Computed values

r²SCAN+U predicts that Sr3Fe2PdO9 [P-3m1] has a density of states at the Fermi level of 0.30 per eV per atom.
r²SCAN predicts that Pt3Mn2Ta [P4/mmm] has a density of states at the Fermi level of 0.23 per eV per atom.